- YPd8Au2 (space group C2/m): r2SCAN real relative permittivity (n² − k²) at 633 nm -6.3, imaginary dielectric function ε2(633 nm) 22
- BaZnBiF (space group P4/nmm): r2SCAN+rVV10 (remark: has imaginary modes) most negative vibrational frequency of the lattice -23 cm⁻¹
- AgCd2InS4 (space group Pmn21): DD-r2SCANH with spin-orbit coupling bandgap difference (lowest direct − fundamental, DD-r2SCANH) 0.00 eV
- CsBaPS4 (space group Pnma), holes: HSE06 with spin–orbit coupling absolute Seebeck coefficient S(T = 900 K) at doping level N = 1e+18 cm⁻³ 715 μV K⁻¹, absolute Seebeck coefficient S(T = 900 K) at doping level N = 1e+19 cm⁻³ 516 μV K⁻¹, absolute Seebeck coefficient S(T = 900 K) at doping level N = 1e+20 cm⁻³ 318 μV K⁻¹, absolute Seebeck coefficient S(T = 900 K) at doping level N = 1e+21 cm⁻³ 126 μV K⁻¹
- Os(0001) in contact with HfGeO4(001): r2SCAN+rVV10 (remark: this method failed a lab check: a work of adhesion's change between two substrates) work of separation (WoS) 2.07 J m⁻², work of adhesion (capped at twice the metal surface energy) 2.07 J m⁻², wetting angle θ 116 °
- ZnO (space group Pnma): r2SCAN E_f -1.6 eV per atom [experimental value: ZnO (wurtzite, P63mc): formation enthalpy = -350 kJ/mol (300 K)]
- Sc2Te3 (space group C2/m), mobile electrons: HSE06 with spin–orbit coupling absolute Seebeck coefficient S(T = 600 K) at doping level N = 1e+18 cm⁻³ -45 μV K⁻¹, absolute Seebeck coefficient S(T = 600 K) at doping level N = 1e+19 cm⁻³ -285 μV K⁻¹, absolute Seebeck coefficient S(T = 600 K) at doping level N = 1e+20 cm⁻³ -193 μV K⁻¹, absolute Seebeck coefficient S(T = 600 K) at doping level N = 1e+21 cm⁻³ -55 μV K⁻¹
- Ge2PbSe2Te2 (space group C2/m): r2SCAN+rVV10 (remark: doubtful: it includes the strain energy of another functional's geometry) E_f 0.0 eV per atom
- SrCaMgP2 (space group Cmc21): r2SCAN+rVV10 C44 33.9 GPa, C55 43.3 GPa, C66 47.3 GPa
- YCoGa5 (space group P4/mmm): r2SCAN C11 193 GPa, C12 39.6 GPa, C13 54.2 GPa, C33 188 GPa, C44 56.8 GPa, C66 54.1 GPa
- Ca2AlBiO6 (space group I4/m): HSE06 crystallographic density Dx 5.832 g/cc, avg. NN distance rNN 2.031 Å, a-axis lattice constant 5.437 Å, lattice constant c 7.939 Å, ⟨dNN⟩ (Ca site, 8-fold coordination) 2.582 Å
- SiTe2 (space group P21/c): HSE03 calculated minimum direct energy gap 1.837 eV
- Mg6Rh2Ag (space group P42/mnm): r2SCAN E_f -0.3 eV per atom
- MnRh2Al3 (space group P4/mmm): PBEsol (remark: without LO-TO splitting) maximum zone-center phonon frequency (no LO-TO splitting) 408 cm⁻¹
- Na5InCl8 (space group Cmmm): r2SCAN+rVV10 distance between the nearest indium and chlorine atoms 2.52 Å, distance between the nearest sodium and chlorine atoms 2.72 Å
- Zr2NiGeSi (space group C2/m): r2SCAN L* (CIELAB colour) 75, a* coordinate in CIELAB color space 2, CIELAB yellow-blue coordinate b* 2, C* (CIELAB color) 3